DFT results

## Ba2 Fe1 S5 U1 (space group Cmc21)
r2SCAN+rVV10 results
largest spin moment within a sphere: 3.21 μB
best other order less best altermagnet: -5.0 meV per magnetic atom

## MnN2Cl2 (space group C2/m)
r2SCAN+rVV10 results
largest spin moment within a sphere: 4.44 μB

## Y2CoRu (space group Fm-3m)
r2SCAN results
largest spin moment within a sphere: 1.57 μB

## Cu1 Sc2 Ti1 (space group P4/mmm)
r2SCAN results
largest spin moment within a sphere: 1.29 μB

## Co5 La1 O15 Sr4 (space group C2)
r2SCAN+U results
largest spin moment within a sphere: 2.59 μB

## Ba3 O9 V1 Zr2 (space group C2/m)
r2SCAN+U results
largest spin moment within a sphere: 0.79 μB

## K2 Pb1 Pu1 S4 (space group P2/m)
r2SCAN+rVV10 results
largest spin moment within a sphere: 4.09 μB

## Al2 C2 Cr3 V1 (space group P3m1)
r2SCAN results
largest spin moment within a sphere: 1.47 μB

## Ca4 Mn4 O11 (space group P21)
r2SCAN+U results
largest spin moment within a sphere: 3.11 μB
mean spin splitting in the top 1 eV of filled states: 0.013 eV
mean spin splitting in the bottom 1 eV of empty states: 0.019 eV

## Mo2 Na1 O13 P3 (space group P-1)
r2SCAN+U results
largest spin moment within a sphere: 0.44 μB

## L10 TiRh
r2SCAN results
largest spin moment within a sphere: 0.28 μB

## C1 Cu1 Mn1 Y2 (space group P4/mmm)
r2SCAN results
largest spin moment within a sphere: 2.90 μB

## Al3 Mg2 S8 V1 (space group R-3m)
r2SCAN results
largest spin moment within a sphere: 1.73 μB

## Ag2 Ba3 O9 Pu1 (space group P-3m1)
r2SCAN results
largest spin moment within a sphere: 1.25 μB

## Pd2 Pt1 Ti3 (space group P4/mmm)
r2SCAN results
largest spin moment within a sphere: 0.64 μB

## Cr1 Pd2 Pt8 (space group C2/m)
r2SCAN results
largest spin moment within a sphere: 2.89 μB